Calculated properties

Formula	Symmetry	Functional	K0 [GPa]
Ca₃CdTe₄	P4̄3m, no. 215	r²SCAN	30
BaGaPO	P3m1, no. 156	PBEsol	67